r2SCAN predicts that Mg2Ag2Al (space group C2/c) has an E_form of -0.13 eV per atom.
r2SCAN predicts that BaSrAg2Sb2Se6 (space group Pm) has an E_form of -0.92 eV per atom.
HSE06 predicts that CaCu4In (space group F-43m) has an E_form of -0.20 eV per atom.
BEEF-vdW gives Lu2 N1 O1 (space group R-3m) (remark: doubtful: it includes the strain energy of another functional's geometry) an E_form of -2.29 eV per atom.
r2SCAN0 gives Be1 Cd3 Te4 (space group P-43m) an E_form of -0.61 eV per atom.
PBEsol gives Ba2 O4 V1 (space group I4/mmm) an E_form of -2.77 eV per atom.
As measured, ZrF4(H2O)3 (phase not stated) has a formation enthalpy of -674.6 kcal/mol (solution calorimetry). r2SCAN+rVV10 gives ZrF4·3H2O (space group P2_1/c) an E_form of -2.16 eV per atom.
r2SCAN predicts that In1 Ir1 Li1 Nb1 (space group F-43m) has an E_form of -0.52 eV per atom.
vdW-DF2 gives Ge1 Ta1 V1 (space group P4/nmm) (remark: doubtful: it includes the strain energy of another functional's geometry) an E_form of -0.07 eV per atom.
PBEsol gives Cd1 Mg1 S1 Te1 (space group Cm) an E_form of -0.81 eV per atom.
WC predicts that Au5 Bi1 F8 (space group C2/m) has an E_form of -0.88 eV per atom.
r2SCAN gives C3 Ta2 Ti1 (space group Immm) an E_form of -0.85 eV per atom.
r2SCAN predicts that Ac1 Li1 O4 Te1 (space group P2_1/m) has an E_form of -2.31 eV per atom.
r2SCAN+rVV10 predicts that Ag1 Br8 Cu2 Rb3 (space group P-3m1) has an E_form of -1.07 eV per atom.
r2SCAN predicts that Nb3PtN (space group Cmcm) has an E_form of -0.84 eV per atom.
r2SCAN gives Ni1 W1 Zr2 (space group P4/mmm) an E_form of -0.08 eV per atom.